ordered Hf0.5Zr0.5O2 (Pc), Mg–Al defect pair (Mg_Hf–Al_Zr), ordered alloy phase; DFT (r2SCAN) (remark: Al_Zr–Mg_Hf can rearrange into a lower defect); metastable trap level Et − Ev (2−/3−): 0.78 eV